DFT results

[GGA-PBEsol] ScGaN2 (P3m1), at a pressure of 10 GPa (remark: without LO-TO splitting): highest optical phonon frequency at Γ = 658 cm^-1
[GGA-PBEsol] CoMoSi4 (P4/mmm) (remark: without LO-TO splitting): highest optical phonon frequency at Γ = 518 cm^-1
[r2SCAN+rVV10] Sn2GeMgO4, ultrathin sheet, uniaxially strained by -0.8% along a shortest lattice vector: calculated Eg^dir = 2.728 eV
[GGA-PBEsol] Sn3GeSi8 (Cm): lattice parameter along the a axis = 15.00 Å, b = 4.028 Å, unit cell dimension c = 9.678 Å